Computed values

Crystal  Symmetry  Case  Method  Remark  Result  experiment
ScRuPtGa  F-43m  -  r²SCAN  -  calculated electronic band gap 0.00 eV  -
InAlPAs  Pmm2  -  PBEsol+D3(BJ)  doubtful: it includes the strain energy of another functional's geometry  ΔEf -0.28 eV/atom  -
PbAl3(BO3)4  R32  -  r²SCAN  -  (ρλ)_max (worst transport axis) 86.7 ×10⁻¹⁶ Ω m²; spin polarization of the current -35 %  -
NbIrSi  F-43m  -  GGA-PBEsol  doubtful  hole eff. mass (directional harmonic avg.) 0.377 m_e  -
Ho3CuSiS7  P63  (10-10)-oriented surface, S-terminated, with S and Ho beneath, from the bulk band edges  r²SCAN  4f levels left out  surface electron affinity (EA) 3.76 eV  -
Pm-3m PrB6 (111) with a Fm-3m ThGe (100) overlayer  -  -  r2SCAN+rVV10  -  work per unit area to separate the interface into two free surfaces 1.53 J m⁻²; shortest interatomic distance across the interface 2.20 Å; CPD -0.20 eV  -
P21/c Sr2B2O5 (101) with a P42/nmc ZrO2 (100) overlayer  -  -  r2SCAN+rVV10  -  work per unit area to separate the interface into two free surfaces 1.55 J m⁻²; shortest interatomic distance across the interface 2.22 Å; interface dipole 3.32 eV  -
TiGa3  I4/mmm  -  r²SCAN  -  volume per atom 15.4 A^3/atom  -
C18H36La2O18S6  P-1  (01-1)-oriented surface, terminated by H (out of CH2), with O, H (out of H2S), half a layer of H, HS (out of H2S), CH (out of CH2) and CO beneath, from the bulk band edges  r2SCAN+rVV10  -  valence band maximum below the vacuum level 5.46 eV  -
Na3Co(CO3)(PO4)  P21  -  r2SCAN+U  -  elastic stiffness C46 0.9 GPa  -
Rb2BaCdP2  Pmc21  -  r2SCAN+rVV10  -  energy above hull (E_hull) 16 meV/atom; E_coh per atom 2.74 eV/atom; density 4.30 g/cc  -
HfTeSe4  P2/m  nanosheet, N = 4 layers  PET-OMAD-S+D3(BJ) (machine-learned potential)  -  cleaving energy 0.65 J m⁻²  -
CaZnSn  F-43m  Ga substituting for Sn, 1 in 8  DFT-LDA  -  substitution energy E_sub 0.71 eV  -
AgTaS3  Cmcm  point defect Ti(Ta)  r2SCAN with HSE06 band edges  -  transition level ε(0/-1) measured from the VBM 0.02 eV; transition level ε(0/-1) measured down from the CBM 0.36 eV  -
YHfCu  I4/mmm  -  r²SCAN  -  lightness (L*) 76; CIELAB a* -3; b* value 4; C*ab 5  -
Y3Sc2Al3O12  Ia-3d  -  vdW-DF-cx  -  calculated electronic band gap 4.46 eV  band gap = 6.0 eV (garnet, 298 K)
C6H5Cl3KNO5Ru  P-1  -  r2SCAN+rVV10  -  principal EFG component Vzz at the K site 1.44 ×10²¹ V/m²; electric field gradient asymmetry η at the potassium nucleus 0.52; abs(CQ) for K 2.10 MHz; highest pure quadrupole resonance frequency of potassium 1.10 MHz; principal EFG component Vzz at the Ru site 3.30 ×10²¹ V/m²; electric field gradient asymmetry η at the ruthenium nucleus 0.36  -
Mn9Co2Pt  P-3m1  -  GGA-PBEsol  -  bulk modulus K 300 GPa  -
Ba2WInO6  Fm-3m  -  r²SCAN  doubtful: the average over energy may be far from the value at the Fermi level itself, and can even change the other way  DOS near EF (about ±0.2 eV) 0.794 states/eV per atom  -
Na2Ag2Br5  Ima2  -  r2SCAN+rVV10  -  Drude plasma energy ħΩ_p 1.85 eV; RMS Fermi velocity 3.21 ×10⁵ m/s; λ × ρ0 48.7 ×10⁻¹⁶ Ω m²; lowest plasma frequency ωp 1.77 eV; max. plasma freq. 1.91 eV; product of resistivity and electron mean free path along the most favourable axis 44.2 ×10⁻¹⁶ Ω m²  -
I-42d ZnSnAs2 (110) with a P41212 SiO2 (100) overlayer  -  -  r2SCAN+rVV10  -  shortest interatomic distance across the interface 1.82 Å  -
CrTiN2  R-3m  -  r2SCAN+SOC  -  orbital contribution to the Ti magnetic moment with spins oriented along the c axis -0.005 μ_B; m_orb(Ti) for M ∥ a -0.008 μ_B  -
Sc2AsO  R-3m  -  MACE-MPA-0 (machine-learned potential)  -  minimum optical phonon frequency ω_min at the Γ point (imaginary modes negative) 93.96 cm^-1  -
Co2Pd  I4/mmm  -  r²SCAN  -  ΔEf 0.05 eV/atom  -
Mg5Ni3O8  R-3m  -  r2SCAN+U  -  energy above hull (E_hull) 8 meV/atom; density 4.79 g/cc  -
La5IrGa2  Pbam  -  r²SCAN  -  volume per atom 29.8 A^3/atom  -
Sc3GeN2  P63/mmc  -  r²SCAN  -  density 4.66 g/cc; formation energy ΔEcp relative to the most competing phases 47 meV/atom; E_coh per atom 5.95 eV/atom; electronic DOS g(EF) 0.18 per eV per atom  -
C6H5BKN3  P-1  -  r2SCAN+rVV10  -  calculated lowest direct bandgap 4.90 eV  -
InGaPAs  P3m1  -  r²SCAN  without LO-TO splitting  highest optical phonon frequency at Γ 342 cm^-1  -
CaGaO(BO3)  Ccc2  point defect Be(B)  HSE  -  transition level ε(+2/+1) measured from the VBM 0.84 eV; transition level ε(+2/+1) measured down from the CBM 5.02 eV; transition level ε(+1/-1) measured from the VBM 1.64 eV; transition level ε(+1/-1) measured down from the CBM 4.21 eV  -
GdTe3  Cmcm  nanosheet, N = 2 layers  rVV10  -  average distance from each atom to its closest neighbor 3.179 Å; thickness between the outermost atoms 22.39 Å; average layer-to-layer distance 13.09 Å  -
P-3m1 SnS2(0001) on Fm-3m SrO(100)  -  -  r2SCAN+rVV10  -  work per unit area to separate the interface into two free surfaces 0.40 J m⁻²; shortest interatomic distance across the interface 3.24 Å; interface dipole 1.15 eV  -